Task: estimate the time-dependent r²SCAN result for Re8OsPt in P21/m.
Answer: main peak position of the TDDFT energy-loss function 29.2 eV